Task: estimate the LDA+U result for Fe2 O12 Se3 (P2_1/c, #14) (remark: not the ground state).
Answer: largest on-site spin moment 4.161 Bohr magnetons

Task: estimate the HSE06 + SOC result for InP/In0.5625Al0.4375As0.5P0.5 on AlAs0.9375Sb0.0625(110).
Answer: conduction band discontinuity ΔE_c (positive if higher in In0.5625Al0.4375As0.5P0.5) 0.301 eV, valence band discontinuity ΔE_v (positive if higher in InP) 0.0768 eV, calculated E_g(InP) 1.40 eV and calculated E_g(In0.5625Al0.4375As0.5P0.5) 1.78 eV

Task: estimate the DFT-r2SCAN result for Zr3Cu4Zn4 intermetallic (Immm, #71).
Answer: imaginary dielectric function ε_2 (interband only) at 0.5 eV 91, imaginary dielectric function ε_2 (interband only) at 0.75 eV 59, imaginary dielectric function ε_2 (interband only) at 1 eV 40, imaginary dielectric function ε_2 (interband only) at 1.25 eV 31, imaginary dielectric function ε_2 (interband only) at 1.5 eV 27 and imaginary dielectric function ε_2 (interband only) at 2 eV 18

Task: estimate the DFT-r2SCAN result for rubidium calcium hafnium oxide (Rb2CaHf3O8) (R3m, #160).
Answer: formation energy from the elements -3.22 eV atom⁻¹

Q: What does r²SCAN+U give for barium copper iron fluoride (BaCuFeF7) (Cc, #9)?
A: The elastic tensor component C11 is 120 GPa, the elastic tensor component C12 is 40.9 GPa, the elastic tensor component C13 is 47.8 GPa, the elastic tensor component C22 is 105 GPa, the elastic tensor component C23 is 56.1 GPa and the elastic tensor component C33 is 82.1 GPa.

Q: What does DFT-r2SCAN give for TiNi4Ga3 intermetallic (P4/mmm, #123)?
A: The EFG tensor eigenvalue V_zz for Ti is -0.79 ×10²¹ V/m², the η_Q(Ti) is 0.00, the absolute value of the nuclear quadrupole coupling constant of titanium is 4.74 MHz, the highest Ti NQR frequency is 1.02 MHz, the EFG tensor eigenvalue V_zz for Ni is 1.17 ×10²¹ V/m² and the η_Q(Ni) is 0.20.

Task: estimate the r²SCAN + SOC result for TlPbMnCl5 (C2/c).
Answer: magneto-crystalline anisotropy energy density K_MCA 0.044 MJ/m³ and magnetocrystalline anisotropy (MCA) 0.068 meV per magnetic atom

Q: What does DFT-r2SCAN give for CaMg2Al2 intermetallic (I4/mmm, #139)?
A: The g(E_F) is 0.47 per eV per atom.

Task: estimate the rev-vdW-DF2 result for Mo1 Se2 Te2 W1 (P-6m2, #187).
Answer: formation energy from the elements -0.37 eV atom⁻¹

Task: estimate the DFT-r2SCAN result for Cs2LaCu3F12 (R-3m).
Answer: EFG tensor eigenvalue V_zz for Cs -0.24 ×10²¹ V/m², η_Q(Cs) 0.00, absolute value of the nuclear quadrupole coupling constant of cesium 0.020 MHz, highest Cs NQR frequency 0.004 MHz, EFG tensor eigenvalue V_zz for La 21.2 ×10²¹ V/m² and η_Q(La) 0.00

Q: What does DFT-r2SCAN give for silver aluminum titanium oxide (AgAlTi2O6) (C2/m, #12)?
A: The calculated energy band gap is 0.00 eV.

Q: What does DFT-r2SCAN give for NaMo3Se3 (P63/m)?
A: The B/G ratio is 2.00, the longitudinal wave speed c_L is 3.33 km s⁻¹, the v_t is 1.82 km s⁻¹, the mean sound velocity v_m is 2.03 km s⁻¹, the T_D is 218 K and the minimum phonon thermal conductivity is 0.50 W/mK.

Task: estimate the DFT-r2SCAN result for the Al_{Ni} defect (site 3 of 3) in vanadium palladium nickel germanide (VPd4Ni3Ge4) (P-4m2, #115) (1 in every 12 substituted) (remark: doubtful).
Answer: cell spin magnetic moment 9.438 Bohr magnetons

Task: estimate the DFT-r2SCAN result for BaSr4Ca2 intermetallic (C2/m, #12).
Answer: elastic tensor component C44 4.1 GPa, elastic tensor component C55 9.5 GPa, elastic tensor component C66 12.1 GPa, elastic tensor component C15 3.9 GPa, elastic tensor component C25 -1.3 GPa and elastic tensor component C35 -3.3 GPa

Q: What does r²SCAN + SOC give for rubidium diuranate (Rb2U2O7) (P2_1/c, #14)?
A: The intrinsic conductivity per unit relaxation time (σ/τ) along the best-conducting principal axis at T = 900 K is 0.00060 ×10¹⁸ per Ω m s, the undoped conductivity-to-relaxation-time ratio in the second most conductive principal direction at 900 K is 0.00052 ×10¹⁸ per Ω m s and the undoped conductivity-to-relaxation-time ratio in the third most conductive principal direction at 900 K is 0.00014 ×10¹⁸ per Ω m s.

Q: What does r²SCAN+U+rVV10 give for C2H14CuF8N2O4V2 (P-1)?
A: The constant-volume specific heat (Cv, 298 K) is 0.937 kJ/(kg K).

Task: estimate the r²SCAN+D3(BJ) result for LaClBrI (R3m).
Answer: frequency of the lowest Γ-point optical mode (negative values denote imaginary frequencies) 66.54 1/cm

Task: estimate the DFT-HSE06 result for barium lanthanum copper sulfide (BaLaCuS3) (Cmcm, #63).
Answer: calculated minimum vertical gap between the valence and conduction bands 2.49 eV and calculated SOC-corrected band gap 2.24 eV

Task: estimate the DFT-r2SCAN result for Bi1 Cd1 I3 Te1 (P3m1, #156).
Answer: D_calc 5.80 g/cc and atomisation energy per atom 2.14 eV atom⁻¹

Task: estimate the r²SCAN+U result for magnesium manganese titanium oxide (MgMnTi2O6) (R3, #146) (temp. 600 K).
Answer: third-order anharmonic force in classically sampled thermal configurations as a percent of the harmonic force 20, four-phonon share of heat-carrying phonon scattering in per cent 9 and off-diagonal contribution to lattice thermal conductivity in percent 20

Task: estimate the r²SCAN+rVV10 with HSE06 band edges result for a cubic ErSb(100)/cubic RuSi(100) stack (remark: this method failed a lab check: a barrier's change between two metals on one substrate; 4f levels left out).
Answer: electron barrier height 0.434 eV and hole barrier height 0.263 eV

Task: estimate the DFT-r2SCAN result for iron palladium (FePd) (Pmma, #51).
Answer: unscreened Drude plasma energy 6.48 eV, smallest principal Drude plasma energy ħω_p 6.23 eV, −Re(ε)/Im(ε) at a wavelength of 633 nm 0.20, solar absorptance of an opaque sample 36 %, daylight transmittance of a 10 nm film 21 % and hyperbolic bandwidth 0.00 eV

Task: estimate the r²SCAN+rVV10 result for strontium indium arsenide (Sr3InAs3) (Cmce, #64).
Answer: centroid of the occupied As 4p PDOS (E_VBM = 0) -1.43 eV

Q: What does r²SCAN+U give for zinc cobalt fluoride (Zn2CoF6) (R3, #146)?
A: The elastic tensor component C11 is 107 GPa, the elastic tensor component C12 is 51.1 GPa, the elastic tensor component C13 is 49.3 GPa, the elastic tensor component C33 is 98.7 GPa, the elastic tensor component C44 is 30.2 GPa and the elastic tensor component C14 is -4.6 GPa.